Calculations on Ce on Sn's site in MgSn2O3 (Pnma) (site 4c at 0.36 0.25 0.83, in the growth that favours it most) with r2SCAN with HSE06 band edges yield a charge-state +2 formation energy (EF at the VB maximum) of 1.53 eV, a charge-state +1 formation energy (EF at the VB maximum) of 1.25 eV, a charge-state 0 formation energy (EF at the VB maximum) of 2.81 eV, a charge-state -1 formation energy (EF at the VB maximum) of 4.15 eV and a charge-state -2 formation energy (EF at the VB maximum) of 6.13 eV. Calculations on C2H9N4O4As (Cc, No. 9) (at 1.5 GPa) with r2SCAN+D3(BJ)-ATM yield a calculated electronic band gap of 5.32 eV. Calculations on YPO4(100) [I41/amd] with a La2O2S(0001) [P-3m1] overlayer with r2SCAN+rVV10 with HSE06 band edges yield a hole barrier from La2O2S into YPO4 of 2.13 eV and an electron barrier from YPO4 into La2O2S of -1.65 eV. Calculations on Cs2AgCl7 (I4/mmm, No. 139) with PET-OMat-S (machine-learned potential) yield a VRH shear modulus G of 4.23 GPa, a Young's modulus (Voigt–Reuss–Hill average) of 11.19 GPa and a Poisson's ratio from the Hill-averaged bulk and shear moduli of 0.323. Calculations on ordered Mg0.75Cd0.25O (Cmmm, No. 65) with r2SCAN (remark: without LO-TO splitting) yield a highest Γ-point phonon frequency of 588 cm-1. With CAM-B3LYP, we obtain for ScNi2TaO6 (R3) a calculated electronic band gap of 7.92 eV. Calculations on Sr2MgH6 (P-3m1, No. 164) (+1% uniaxial strain along [11-20]) with DD-PBE0 yield a calculated electronic band gap of 4.05 eV. Calculations on TiTa2Mo (Immm, No. 71) with r2SCAN yield a formation energy from the elements of -0.07 eV per atom. Calculations on ZrTiSnO6 (P42nm) with r2SCAN yield a high-frequency dielectric constant ε∞ of 5.07, an ionic part of the relative permittivity of 34.1, a refractive index of 2.25, a linear birefringence of 0.138, an electronic zero-frequency reflectivity R(0) of 0.148 and an electronic polarizability αe of 14.6 Å³ per formula unit. Calculations on Co6Al5Si (Cmmm, No. 65) with r2SCAN yield a formation energy from the elements of -0.54 eV per atom. Calculations on hole transport in lead cyanamide (Pnma, No. 62) with r2SCAN+SOC yield a Seebeck coefficient α for a doping density of 1e+18/cm³ at 600 K of 752 μV K⁻¹, a Seebeck coefficient α for a doping density of 1e+19/cm³ at 600 K of 554 μV K⁻¹, a Seebeck coefficient α for a doping density of 1e+20/cm³ at 600 K of 356 μV K⁻¹ and a Seebeck coefficient α for a doping density of 1e+21/cm³ at 600 K of 165 μV K⁻¹. With r2SCAN, we obtain for ordered Mg0.5Zn0.5Al (I4/mmm, No. 139) a formation energy from the elements of 0.03 eV per atom. With HSE06, we obtain for ordered Mg0.25Cd0.25Zn0.5Se (I-4, No. 82) a calculated smallest direct band-gap energy Eg,dir of 2.42 eV. Calculations on UPd2Al3 (P6/mmm, No. 191) with r2SCAN yield a cell volume per atom of 17.7 Å³ per atom. With HSE06+SOC, we obtain for electrons as charge carriers in Sr2PdO3 (Immm, No. 71) a Seebeck coefficient α for a doping density of 1e+18/cm³ at 300 K of -605 μV K⁻¹, a Seebeck coefficient α for a doping density of 1e+19/cm³ at 300 K of -408 μV K⁻¹, a Seebeck coefficient α for a doping density of 1e+20/cm³ at 300 K of -213 μV K⁻¹ and a Seebeck coefficient α for a doping density of 1e+21/cm³ at 300 K of -48 μV K⁻¹. Calculations on C on the As site (CAs) in Ga4NP2As (Pmm2, No. 25) (1 in 4) with HSE06 yield a calculated largest gap near EF of 0.994 eV and a calculated E_gap (HOMO-LUMO) of 0.000 eV. With r2SCAN+rVV10, we obtain for ordered Cs0.25K0.5Li0.25I (Cmcm, No. 63) a distance to the convex hull of 14 meV atom⁻¹, an E_coh of 2.88 eV per atom, a calculated density of 3.49 g/cm³ and a ΔHf (incl. SOC) of -1.611 eV per atom. Calculations on FeTc2F8 (P-1, No. 2) with HSE06 yield a largest magnitude of the magnetisation integrated over one Fe-centred atomic sphere of 3.48 Bohr magnetons and a largest magnitude of the magnetisation integrated over one Tc-centred atomic sphere of 1.16 Bohr magnetons. With r2SCAN, we obtain for BaSr2CaPd (P4/mmm, No. 123) a zz component of the Sr electric-field-gradient tensor in its principal axis system of -7.72 ×10²¹ V/m², a Sr quadrupolar coupling constant CQ (absolute value) of 57.0 MHz, a highest zero-field quadrupole resonance frequency of the Sr nuclei of 9.49 MHz and a zz component of the Ca electric-field-gradient tensor in its principal axis system of -3.77 ×10²¹ V/m². With r2SCAN, we obtain for Sc3N2S (P63/mmc, No. 194) an average QTAIM atomic volume of Sc of 9.4 Å^3, an average QTAIM atomic volume of N of 14.9 Å^3 and an average QTAIM atomic volume of S of 21.9 Å^3. Calculations on cesium beryllium phosphate (Pnma, No. 62) with r2SCAN yield a formation energy from the elements of -2.69 eV per atom. With PBEsol, we obtain for TaMoN (R3m, No. 160) a θD from the mean sound velocity of 369.0 K. Calculations on FeBe4 (I4/m, No. 87) with r2SCAN yield a shear modulus G of 122 GPa and an elastic modulus (E) of 286 GPa. Calculations on O vacancy in amorphous HfAl2O5 (mean over sites) with HSE06 (remark: this method missed its lab check; a learned potential made the glass) yield a vertical defect level above Ev, charge state +2 to +1 of 5.40 eV, an EC − Et, vertical transition +2 → +1 of 0.28 eV, a vertical defect level above Ev, charge state +1 to +2 of 2.32 eV, an EC − Et, vertical transition +1 → +2 of 3.38 eV, a vertical defect level above Ev, charge state +1 to 0 of 5.34 eV and an EC − Et, vertical transition +1 → 0 of 0.37 eV.